1. CaFe2O4-type BaHo₂O₄: r2SCAN heat capacity at 50 K and constant volume 32.9 J/(mol K), heat capacity at 100 K and constant volume 74.9 J/(mol K), heat capacity at 200 K and constant volume 126.0 J/(mol K), heat capacity at 298 K and constant volume 148.4 J/(mol K), heat capacity at 600 K and constant volume 167.3 J/(mol K), heat capacity at 1000 K and constant volume 171.5 J/(mol K)
2. rhombohedral AuRhO₂ in #166: PBEsol 298.15 K entropy 86.48 J/(mol K)
3. amorphous SiMgON (30 at.% Si, 7.5 at.% Mg, 52.5 at.% O and 10 at.% N): r2SCAN+rVV10 (remark: a learned potential made the glass) vibrational contribution to the entropy at 300 K 1.62 k_B per atom, zero-point energy 101 meV atom⁻¹
4. orthorhombic AgCu₄CoSn₂ in #25: PBEsol+DMFT coefficient of the T-linear term in the electronic heat capacity 23.464 mJ/(mol K²)
5. orthorhombic Ca₄PtAu₃ in #25: r2SCAN energy above the convex hull 4 meV atom⁻¹, E_coh 3.92 eV/atom, DOS at EF 0.41 per eV per atom, band value of the electronic specific heat coefficient 7.76 mJ/(mol K²), mass density 7.99 g/cm³, E_form (SOC) -0.875 eV/atom
6. tetragonal AcMgHgH in #129: r2SCAN energy above the convex hull 0.0 meV atom⁻¹, E_coh 2.55 eV/atom, DOS at EF 0.49 per eV per atom, band value of the electronic specific heat coefficient 4.60 mJ/(mol K²), mass density 8.31 g/cm³, E_form (SOC) -0.577 eV/atom
7. cubic CoScTe in #216: r2SCAN S_vib(50 K) 5.4 J/(mol K), S_vib(100 K) 24.6 J/(mol K), S_vib(200 K) 62.1 J/(mol K), S_vib(298 K) 88.8 J/(mol K), S_vib(600 K) 138.9 J/(mol K), S_vib(1000 K) 176.7 J/(mol K)
8. CoB in Pnma: r2SCAN, harmonic ratio of the frequencies just above and just below the lowest phonon gap in r2SCAN (1 for a gapless spectrum) 1.31, zero-point energy EZP from r2SCAN phonons 77.7 meV atom⁻¹, S_vib(298 K, r2SCAN) 29.6 J/(mol K) [experimental value: standard entropy 30.6 J/(mol K) (298 K)]
9. tetragonal NiInTeO₆ in #102: r2SCAN+U S_vib(50 K) 9.0 J/(mol K), S_vib(100 K) 36.9 J/(mol K), S_vib(200 K) 104.4 J/(mol K), S_vib(298 K) 163.8 J/(mol K), S_vib(600 K) 297.0 J/(mol K), S_vib(1000 K) 405.9 J/(mol K)
10. tetragonal La₂Pd₄GeP₃ in #115: r2SCAN energy above the convex hull 50 meV atom⁻¹, E_coh 4.86 eV/atom, DOS at EF 0.37 per eV per atom, band value of the electronic specific heat coefficient 8.7 mJ/(mol K²), mass density 7.88 g/cm³
11. trigonal LaCr(PO₄)₂ in #147: r2SCAN+U S_vib(50 K) 16 J/(mol K), S_vib(100 K) 53 J/(mol K), S_vib(200 K) 132 J/(mol K), S_vib(298 K) 202 J/(mol K), S_vib(600 K) 362 J/(mol K), S_vib(1000 K) 502 J/(mol K)
12. half-Heusler TaRhSn: r2SCAN heat capacity at 50 K and constant volume 20.1 J/(mol K), heat capacity at 100 K and constant volume 48.3 J/(mol K), heat capacity at 200 K and constant volume 66.3 J/(mol K), heat capacity at 298 K and constant volume 70.8 J/(mol K), heat capacity at 600 K and constant volume 73.8 J/(mol K), heat capacity at 1000 K and constant volume 74.4 J/(mol K)
13. orthorhombic La₂Pd₅Zn₅ in #47: r2SCAN energy above the convex hull 13 meV atom⁻¹, E_coh 3.65 eV/atom, DOS at EF 0.55 per eV per atom, band value of the electronic specific heat coefficient 15.6 mJ/(mol K²), mass density 8.70 g/cm³
14. orthorhombic Sr₃Cu₂Ga₉ in #71: r2SCAN energy above the convex hull 75 meV atom⁻¹, E_coh 3.15 eV/atom, DOS at EF 0.27 per eV per atom, band value of the electronic specific heat coefficient 9.0 mJ/(mol K²), mass density 6.10 g/cm³
15. cubic SrCaZnGe in #216: r2SCAN energy above the convex hull 136 meV atom⁻¹, E_coh 2.77 eV/atom, DOS at EF 0.07 per eV per atom, band value of the electronic specific heat coefficient 0.64 mJ/(mol K²), mass density 4.22 g/cm³
16. tetragonal Tl₂MnSnTe₄ in #121: PBEsol, harmonic ω_upper/ω_lower for the first phonon band gap (PBEsol, 1 if none) 1.14, PBEsol zero-point energy 15.7 meV atom⁻¹, PBEsol vibrational entropy S_vib at 298 K 425.6 J/(mol K)
17. Sc5Sb4Te in I4/m: r2SCAN+rVV10 heat capacity at 50 K and constant volume 80 J/(mol K), heat capacity at 100 K and constant volume 169 J/(mol K), heat capacity at 200 K and constant volume 224 J/(mol K), heat capacity at 298 K and constant volume 237 J/(mol K), heat capacity at 600 K and constant volume 246 J/(mol K), heat capacity at 1000 K and constant volume 248 J/(mol K)
18. hexagonal Hf₄AlAsN₂ in #187: r2SCAN energy above the convex hull 119 meV atom⁻¹, E_coh 6.44 eV/atom, DOS at EF 0.30 per eV per atom, band value of the electronic specific heat coefficient 5.60 mJ/(mol K²), mass density 11.32 g/cm³, E_form (SOC) -1.256 eV/atom
19. C2H6ClCuSe in P21/c: r2SCAN+rVV10 heat capacity at 50 K and constant volume 44 J/(mol K), heat capacity at 100 K and constant volume 84 J/(mol K), heat capacity at 200 K and constant volume 118 J/(mol K), heat capacity at 298 K and constant volume 138 J/(mol K), heat capacity at 600 K and constant volume 183 J/(mol K), heat capacity at 1000 K and constant volume 216 J/(mol K)
20. CuAl: r2SCAN relative formation volume 0.08 %, heat of formation (ΔH_form) -46.00 kJ/mol, energy with respect to the most stable combination of other phases -6.32 kJ/mol
21. orthorhombic iron diboride (FeB2) in #59: PBEsol+DMFT coefficient of the T-linear term in the electronic heat capacity 2.421 mJ/(mol K²)
22. orthorhombic LuGaN₂ in #33: r2SCAN, harmonic S_vib(298 K, r2SCAN) 85.2 J/(mol K), ω_max(Γ) (r2SCAN, no LO-TO splitting) 663 cm⁻¹, r2SCAN imaginary soft-mode frequency (most negative value, 0 if none) 0 cm⁻¹, lowest zone-center optical phonon frequency from r2SCAN (imaginary modes shown as negative) 87 cm⁻¹, first moment of the normalized r2SCAN phonon density of states 351 cm⁻¹, zero-point energy EZP from r2SCAN phonons 65.3 meV atom⁻¹
23. SrCuGaAl in R3m: r2SCAN energy above the convex hull 92 meV atom⁻¹, E_coh 3.37 eV/atom, DOS at EF 0.38 per eV per atom, band value of the electronic specific heat coefficient 3.60 mJ/(mol K²), mass density 4.63 g/cm³
24. cubic MnCuZnGa in #216: r2SCAN energy above the convex hull 82 meV atom⁻¹, E_coh 2.95 eV/atom, DOS at EF 0.39 per eV per atom, band value of the electronic specific heat coefficient 3.68 mJ/(mol K²), mass density 7.79 g/cm³